Simulation summary

r2SCAN+rVV10 gives Ag2CdSnSe4 [I-42m] an energy above hull of 14 meV/atom, a cohesive energy of 3.12 eV/atom, a density of 5.75 g/cm³ and a formation energy with spin-orbit coupling of -0.378 eV/atom. Measurements on Ag2CdSnSe4 (orthorhombic, Cmc21) find a density of 5.821 g/cm³ (X-ray density) and a formation enthalpy of -300.8 kJ/mol (298 K, EMF).
r2SCAN with HSE06 band edges predicts that Sn on Bi's site in Ca2BiVO6 [Cmc21] (in the growth that favours it most) has a formation energy with Fermi level in mid gap of 1.32 eV.
r2SCAN+rVV10 predicts that monoclinic Cd2Zn2PSe2Br [Pc, #7] has a bulk modulus of 52 GPa.
r2SCAN gives monoclinic Ba3Sn2Ge4 [C2/m, #12] an energy of formation of -0.62 eV per atom.
r2SCAN+rVV10 predicts that Si (100) (Fd-3m) covered by LaP (100) (Fm-3m) has a shortest distance across of 2.29 Å and an interface dipole of -1.30 eV.
r2SCAN+rVV10 predicts that monoclinic K2LiHoCl6 [P2_1/c, #14] has a hole mass (at 9° from the normal to the ab plane) of 5.0 m_e, a hole mass (at 9° from a) of 6.6 m_e and a hole mass (along b) of 7.0 m_e.
r2SCAN-L predicts that hexagonal Sc2Pb [P6_3/mmc, #194] has an energy of formation of -0.34 eV per atom.
HSE06 gives monoclinic In3GaAl2Sb6 [Cm, #8] (Cm order with 50% unlike pairs) an energy relative to the Pm order of 0.100 meV/atom.
rigid-ion Morse (force field) gives Sr5ZnO6 [C2/m] a volume of 15.8 Å³ per atom.
r2SCAN gives SrCaZr2O6 [Cmmm] an energy above hull of 56 meV/atom, a cohesive energy of 6.77 eV/atom and a density of 4.96 g/cm³.
r2SCAN gives monoclinic K3BiZn2O6 [C2/m, #12] an electron density of states mass of 0.46 m_e, an effective density of conduction states at 300 K of 7.8e+18 per cm³, a distance to the next conduction band of 3.45 eV, a hole mass of 2.8 m_e, a hole density of states mass of 5.2 m_e and an effective density of valence states at 300 K of 3e+20 per cm³.
r2SCAN+rVV10 predicts that monoclinic Na4BaSi2Se6 [C2, #5] has an energy of formation of -1.27 eV per atom.
r2SCAN predicts that the random-alloy phase of V0.062Ti0.938O2 [Pbca, #61] has a mixing energy of 2.7 meV/atom, an interaction parameter of 0.140 eV per shared site, a net spin moment of 0.02 μB/atom, a density of 4.14 g/cm³ and a volume above Vegard's law of 0.1 %.
r2SCAN predicts that Ba4Sr [I4/m] has a resistivity times mean free path along worst axis of 58.6 ×10⁻¹⁶ Ω m² and a spin polarisation of current of 35 %.
r2SCAN predicts that the (001) surface of YSc3O6 [P21/m] (ending in O over ScO) has a surface energy of 1.65 J/m².
HSE06 gives the random-alloy phase of Ru0.35Mo0.65S2 [R3m, #160] a calculated band gap of 0.59 eV.
r2SCAN+U predicts that monoclinic Pr2NiZrO6 [P2_1/c, #14] (remark: 4f moments left out) has a largest atomic moment of 1.71 μB, a magnetisation of 0.00 T and a lead of parallel spins over the best other order of -4 meV per magnetic atom.
r2SCAN+U predicts that orthorhombic Eu3Mn2CmO8 [Amm2, #38] has a spin polarisation of current of -88 %.
r2SCAN+rVV10 predicts that Pb(IO3)2 [Pbcn] has a rms displacement along one axis at 0 K (Pb) of 0.038 Å, a rms displacement along one axis at 0 K (I) of 0.035 Å and a rms displacement along one axis at 0 K (O) of 0.065 Å.
r2SCAN gives the (11-1) monoclinic CsGa4O(OH)3F8 surface [Pm, #6] a surface energy of 0.72 J/m².
LDA gives tetragonal KInCl4 [I-4, #82] an energy of formation of -1.55 eV per atom.
r2SCAN predicts that HfGe [Fm-3m] (remark: metallic, and in good metals electrons carry most of the heat) has an electronic thermal conductivity by Wiedemann Franz at 300 K of 30 W/(m K), a bulk over shear modulus of 2.09, a longitudinal sound speed of 4.37 km/s, a transverse sound speed of 2.36 km/s, a mean sound speed of 2.63 km/s, a Debye temperature of 290 K and a minimum lattice thermal conductivity of 0.69 W/(m K).
r2SCAN gives monoclinic InAlSe2S [Cc, #9] a calculated least direct gap of 1.75 eV.
r2SCAN+rVV10 with HSE06 band edges predicts that a film of Al2O3 (0001) (R-3c) on LaOF (101) (P4/nmm) has a valence offset (film less substrate) of -0.05 eV and a conduction offset (film less substrate) of 1.76 eV.
r2SCAN gives trigonal BaYOsO6 [P312, #149] a magnetisation of 0.078 T.
r2SCAN gives tetragonal MgHf2Au3 [P4/mmm, #123] (at 5 GPa) a lowest optical phonon at the zone centre (negative if imaginary) of 56.65 cm⁻¹.
PBEsol+DMFT at 600 K with J = 0 eV and a fixed double counting gives NiRh2Te4 [C2/m] (j: 0.0, double counting: fixed, bands: pbesol, kelvin: 600) a magnetic ions' share of the states at the poorer edge of the gap by DMFT, taken as 0 if there is no gap or a wide band sets it of 0.00 %.
r2SCAN with HSE06 band edges gives V_B in rhombohedral boron subphosphide [R-3m, #166] (site 18h at 0.1 0.9 0.38) an emission width at 300 K (hole capture at charge -1) of 0.34 eV.
vdW-DF-cx gives a 2D slab of monoclinic InGa5Te3Se3 [Cm, #8] (2 layers) (remark: doubtful) a surface ionization energy of 5.21 eV.
r2SCAN predicts that tetragonal Hf2FeSi2 [P4/mbm, #127] has a field gradient Vzz (Hf) of -7.30 ×10²¹ V/m², a field gradient's asymmetry (Hf) of 0.66, a quadrupole coupling size (Hf) of 595 MHz, a highest NQR line (Hf) of 122 MHz, a field gradient Vzz (Fe) of -2.11 ×10²¹ V/m² and a field gradient's asymmetry (Fe) of 0.00.
r2SCAN predicts that the (10-11) hexagonal ScFe6Ge6 surface [P6/mmm, #191] (terminated by half a plane of Sc, with Ge beneath) has a work function of 3.95 eV.
r2SCAN gives triclinic Cu3(SeO3)2Cl2 [P-1, #2] a hole mass (at 6° from the normal to the ac plane) of 2.6 m_e, a hole mass (at 6° from [101]) of 7.5 m_e and a hole mass (at 20° from [10−1]) of 44 m_e.